DFT results

We ran r2SCAN+rVV10 with HSE06 band edges on Pm-3m LuMg(100) on a 4H SiC(11-20) substrate (remark: this method failed a lab check: a barrier's change between two metals on one substrate) and found that its Φ_Bn is 1.77 eV and its Φ_Bp is 1.37 eV.